Simulation summary

Formula  Symmetry  Theory  SOC-corrected cohesive energy [eV atom⁻¹]
monoclinic IrV3O9  C2/c  r²SCAN  5.70
rhombohedral Y6TaO12  R-3  r²SCAN  7.14
YTi4Ir5  P4/mmm  r²SCAN  6.36
Os(NH3)4(NO)Cl3  I4mm  r2SCAN+rVV10  3.63